When intermetallic Ta3Pd [Pm-3n] is calculated with MS2, the DOS within ~0.2 eV of EF is 1.048 states/eV per atom.
We ran GW (G₀W₀@r²SCAN) on the chromium fluoride CrF3 [R-3c] and found that its calculated direct gap Eg^dir is 5.92 eV, its calculated E_gap with SO coupling is 5.89 eV, its VBM quasiparticle weight Z is 0.74 and its Z factor at the conduction band edge is 0.74.
When CuC2P3 [Cmcm] is calculated with rVV10, the density ρ is 2.962 g/cm3, the avg. NN distance rNN is 1.777 angstrom, the a-axis lattice constant is 3.741 angstrom, the length of lattice vector b is 6.356 angstrom, the unit-cell parameter c is 17.02 angstrom and the mean first-shell distance at the P site is 1.665 angstrom.
When ZrNi3P2 [C2/m] is calculated with DFT (r2SCAN), the mean atomic volume is 13 Å^3/atom.
We ran MVS on SiSe2 [P6_322] and found that its calculated band gap is 1.1 eV. Experiment gives SiSe2 (phase not stated) a band gap of 2.4 eV.
We ran DFT (PBEsol) on SrSiO3 [Pm-3m] (-1% biaxial strain in the (001) plane) (remark: doubtful) and found that its mh* (harmonic average over directions) is 0.877 m_0.
When intermetallic Ti4MnCo [Cmmm] is calculated with DFT (PBEsol), the calculated band gap is 0.0 eV.
When a F-for-O substitution (F_O) in barium bismuth oxide Ba2Bi2O7 [Imma] (Wyckoff site 8h, x = 0, y = 0.09, z = 0.29, in equilibrium with the competing phases the compound would decompose into) is calculated with r²SCAN with HSE06 band edges (remark: further charges may be stable), the formation energy in the +1 charge state with the Fermi level at the valence band maximum is -1.18 eV.